r²SCAN predicts that CaBa3Sb2O9 (P-3m1, #164) has a Froehlich coupling parameter of the electron polaron of 1.86, an electron polaron binding energy of 104 meV, an electron-polaron mass m_pol of 0.46 m0, a valence-band Fröhlich constant of 4.68, a binding energy of the hole polaron of 273 meV and a m_pol (holes) of 7.7 m0.

r²SCAN predicts that ScGe2TaO8 (I-4m2, #119) has a Froehlich coupling parameter of the electron polaron of 3.08, an electron polaron binding energy of 237 meV, an electron-polaron mass m_pol of 3.4 m0, a valence-band Fröhlich constant of 4.43, a binding energy of the hole polaron of 347 meV and an effective longitudinal optical phonon frequency of 74 meV.

r²SCAN gives Zn4Tm8Ba5O21 (I4/m, #87) a Froehlich coupling parameter of the electron polaron of 4.30, an electron polaron binding energy of 277 meV, a valence-band Fröhlich constant of 3.61, a binding energy of the hole polaron of 229 meV and an effective longitudinal optical phonon frequency of 61 meV.

r2SCAN+rVV10 and r2SCAN predicts that Ga2CaTe4 (I422, #97) has a Froehlich coupling parameter of the electron polaron of 0.559, an electron polaron binding energy of 11 meV, an electron-polaron mass m_pol of 0.22 m0, a valence-band Fröhlich constant of 0.824, a binding energy of the hole polaron of 17 meV and a m_pol (holes) of 0.35 m0.

r²SCAN predicts that HfO2 (hafnium oxide) (Pbca, #61) has a Froehlich coupling parameter of the electron polaron of 2.68, an electron polaron binding energy of 223 meV, an electron-polaron mass m_pol of 2.7 m0 and an effective longitudinal optical phonon frequency of 80 meV.

r2SCAN+rVV10 and r2SCAN predicts that AlCdSbSe (R3m, #160) has a Froehlich coupling parameter of the electron polaron of 0.250, an electron polaron binding energy of 6.6 meV, an electron-polaron mass m_pol of 0.13 m0, a valence-band Fröhlich constant of 0.460, a binding energy of the hole polaron of 12 meV and a m_pol (holes) of 0.47 m0.

r²SCAN predicts that CuBaSi2P3 (P21/m, #11) has a Froehlich coupling parameter of the electron polaron of 0.780, an electron polaron binding energy of 17 meV, an electron-polaron mass m_pol of 0.46 m0, a valence-band Fröhlich constant of 0.884, a binding energy of the hole polaron of 20 meV and a m_pol (holes) of 0.69 m0.

r²SCAN predicts that TaInBa4O8 (Cmmm, #65) has a Froehlich coupling parameter of the electron polaron of 2.40, an electron polaron binding energy of 140 meV, an electron-polaron mass m_pol of 0.90 m0, a valence-band Fröhlich constant of 4.34, a binding energy of the hole polaron of 261 meV and a m_pol (holes) of 5.3 m0.